amorphous aluminum silicon zirconium oxide (Si/(Al+Si+Zr) = 0.26, Zr/(Al+Si+Zr) = 0.15) / DFT-r2SCAN (remark: a learned potential made the glass) / static relative permittivity εr 8.727
amorphous silicon yttrium oxide (Si0.87Y0.13O1.935) / DFT-r2SCAN (remark: a learned potential made the glass) / static relative permittivity εr 5.421
amorphous Sn46Zn22In16W16 oxide / DFT-r2SCAN (remark: a learned potential made the glass) / static relative permittivity εr 15.532
amorphous silicon lithium aluminum oxide (Li/(Si+Li+Al) = 0.35, Al/(Si+Li+Al) = 0.13) / DFT-r2SCAN (remark: a learned potential made the glass) / static relative permittivity εr 5.833
amorphous hafnium yttrium magnesium oxide (Hf0.8Y0.11Mg0.09O1.855) / DFT-r2SCAN (remark: a learned potential made the glass) / static relative permittivity εr 17.365
a-Si0.573N0.427:H (11 at.% H, ρ = 2.671 g/cm³) / DFT-r2SCAN (remark: a learned potential made the glass) / static relative permittivity εr 10.823
amorphous Zr75Ti25 oxide / DFT-r2SCAN (remark: a learned potential made the glass) / static relative permittivity εr 25.9
amorphous silicon aluminum calcium oxide (Al/(Si+Al+Ca) = 0.17, Ca/(Si+Al+Ca) = 0.14) / DFT-r2SCAN (remark: a learned potential made the glass) / static relative permittivity εr 5.82
amorphous Ta94Ga6 oxide / DFT-r2SCAN (remark: a learned potential made the glass) / static relative permittivity εr 18.113
a-HfAlON (22 at.% Hf, 18.8 at.% Al, 33.2 at.% O and 26 at.% N) / DFT-r2SCAN (remark: a learned potential made the glass) / static relative permittivity εr 17.769
amorphous titanium niobium germanium oxide (Nb/(Ti+Nb+Ge) = 0.36, Ge/(Ti+Nb+Ge) = 0.26) / DFT-r2SCAN (remark: a learned potential made the glass) / static relative permittivity εr 18.102
amorphous zinc tin gallium indium oxide (Sn/(Zn+Sn+Ga+In) = 0.26, Ga/(Zn+Sn+Ga+In) = 0.17, In/(Zn+Sn+Ga+In) = 0.11) / DFT-r2SCAN (remark: a learned potential made the glass) / static relative permittivity εr 13.737
amorphous titanium hafnium lanthanum tellurium oxide (Hf/(Ti+Hf+La+Te) = 0.15, Te/(Ti+Hf+La+Te) = 0.11, La/(Ti+Hf+La+Te) = 0.05) / DFT-r2SCAN (remark: a learned potential made the glass) / static relative permittivity εr 27.5
amorphous Hf83Ti9Zr8 oxide / DFT-r2SCAN (remark: a learned potential made the glass) / static relative permittivity εr 20.1